DFT results

With r2SCAN, we obtain for hexagonal yttrium hydroxide (space group P6₃/m, no. 176) a closest O–H contact distance of 0.96 Å and a closest Y–O contact distance of 2.41 Å.

With r2SCAN, we obtain for Zr8N9 (space group Cmcm) a rigidity modulus of 136 GPa and a tensile modulus of 343 GPa.